{"formula": "Al₂Ga₂BP₅", "sg": "R3m, #160", "xc": "PET-OMat-S (machine-learned potential)", "cell volume (hexagonal axes, 30 atoms) [Å³]": 570.5}
{"formula": "GaNi₅As", "sg": "P4/mmm, #123", "xc": "DFT-r2SCAN", "volume of the unit cell (Z = 1) [Å³]": 83.36}
{"formula": "LiPt₃", "sg": "Pm3̄m, #221", "xc": "PW91", "volume of the conventional unit cell [Å³]": 58.42, "number of atoms in the cell": 4}
{"formula": "Ba4AmRu3O12", "sg": "C2/m", "xc": "DFT-r2SCAN", "conventional cell volume [Å³]": 587.2, "number of formula units Z": 2}
{"formula": "K2Na2ZnCd3Bi2Sb2", "sg": "Cm", "xc": "PET-OMat-S (machine-learned potential)", "unit cell volume [Å³]": 765.8, "number of formula units Z": 2}
{"formula": "Al₂Ba₃GeSi", "sg": "C2/c, #15", "xc": "DFT-PBEsol", "unit-cell volume (28 atoms) [Å³]": 860.8}
{"formula": "Pb₃GeTe₄", "sg": "R3m, #160", "xc": "r²SCAN+rVV10", "unit cell volume (hexagonal axes, Z = 3) [Å³]": 801.4}
{"formula": "In₃AgAs₂S₂", "sg": "P4̄m2, #115", "xc": "r²SCAN+rVV10", "conventional cell volume [Å³]": 209.2, "number of atoms in the cell": 8}
{"formula": "Ga₃In₃Sb₂P₄", "sg": "Cm, #8", "xc": "DFT-HSE06", "unit-cell volume [Å³]": 613.4, "number of atoms in the cell": 24, "volume per atom [Å³]": 25.56}
{"formula": "caesium selenide (Cs₂Se)", "sg": "P4₂/mnm, #136", "xc": "r²SCAN+rVV10", "volume of the conventional unit cell [Å³]": 353.3, "number of formula units Z": 2}
{"formula": "PdNi3Ge2Si2", "sg": "Pm", "xc": "DFT-PBE", "unit cell volume [Å³]": 110.4, "number of atoms in the cell": 8}
{"formula": "Ni₇Ca₃SiGe", "sg": "R3m, #160", "xc": "PET-OMat-S (machine-learned potential)", "unit cell volume (hexagonal axes) [Å³]": 545.1, "number of atoms in the cell": 36}
{"formula": "Ga2AlAs3", "sg": "Imm2", "xc": "DFT-r2SCAN", "volume of the conventional unit cell [Å³]": 275.0, "number of formula units Z": 2}
{"formula": "SnHf₂K₂O₇", "sg": "Pnma, #62", "xc": "DFT-r2SCAN", "conventional cell volume [Å³]": 687.4, "number of formula units Z": 4}
{"formula": "Cd4Rh2HgSi", "sg": "R3m", "xc": "DFT (LDA)", "conventional cell volume (hexagonal axes) [Å³]": 446.5, "number of formula units Z": 3, "volume per atom [Å³]": 18.60}
{"formula": "CuCo", "sg": "P4/mmm, #123", "xc": "DFT-PBEsol", "cell volume V [Å³]": 21.98, "number of formula units Z": 1, "volume per atom [Å³]": 10.99}
{"formula": "aluminum orthophosphate (AlPO₄)", "sg": "I4̄2m, #121", "xc": "r²SCAN+D3(BJ)", "unit cell volume [Å³]": 140.5, "number of atoms in the cell": 12}
{"formula": "PbSc2Te4", "sg": "R-3m", "xc": "HSE06+D3", "unit cell volume (hexagonal axes, 21 atoms) [Å³]": 616.1}
{"formula": "CuCoSi₂", "sg": "Pmc2₁, #26", "xc": "SevenNet-0 (machine-learned potential)", "remark": "doubtful: it relaxed to a cell whose proportions differ from the given one's by over 8%", "cell volume V (8 atoms) [Å³]": 101.1}
{"formula": "AlInO₃", "sg": "Cc, #9", "xc": "DFT-PBE", "unit cell volume [Å³]": 308.2, "number of atoms in the cell": 20}
{"formula": "Cr₂Mo₄Ge₃C₃", "sg": "C2/c, #15", "xc": "DFT-r2SCAN", "unit-cell volume (48 atoms) [Å³]": 613.0}
{"formula": "BaCsCl₃", "sg": "P4/mbm, #127", "xc": "PET-OMat-S+D3(BJ) (machine-learned potential)", "cell volume [Å³]": 400.2, "number of formula units Z": 2, "volume per atom [Å³]": 40.02}
{"formula": "Y11Ni4Al9", "sg": "Cmmm", "xc": "DFT-r2SCAN", "unit cell volume [Å³]": 1036, "number of formula units Z": 2}
{"formula": "CrTiSr₂O₆", "sg": "P4/mmm, #123", "xc": "PBE+U", "unit-cell volume [Å³]": 119.3, "number of atoms in the cell": 10, "volume per atom [Å³]": 11.93}
{"formula": "ZrHf₅O₆", "sg": "P6̄, #174", "xc": "DFT-PBEsol", "cell volume V [Å³]": 147.8, "number of formula units Z": 1}
{"formula": "HgCuLuSe₃", "sg": "P6₃mc, #186", "xc": "DFT-PBE", "unit cell volume [Å³]": 303.5, "number of formula units Z": 2}
{"formula": "Sn₂Na₂O₃", "sg": "I2₁3, #199", "xc": "r²SCAN+rVV10", "cell volume (28 atoms) [Å³]": 450.0}
{"formula": "ordered In₀.₂₅Ga₀.₇₅As", "sg": "P3m1, #156", "xc": "GFN1-xTB (tight binding)", "unit-cell volume [Å³]": 194.6, "number of atoms in the cell": 8, "volume per atom [Å³]": 24.33}
{"formula": "double perovskite LuLiCs₂Cl₆", "xc": "DFT-r2SCAN", "unit cell volume [Å³]": 1130, "number of atoms in the cell": 40}
{"formula": "Bi₄In₂Ca₃", "sg": "Pnnm, #58", "xc": "DFT-PBEsol", "cell volume V (18 atoms) [Å³]": 569.0}
{"formula": "Ni₆Sc₂Si", "sg": "P3̄m1, #164", "xc": "DFT-PBEsol", "unit cell volume (9 atoms) [Å³]": 113.9}
{"formula": "HfTi5Zr2O2", "sg": "I4/mmm", "xc": "DFT-r2SCAN", "conventional cell volume [Å³]": 316.0, "number of formula units Z": 2}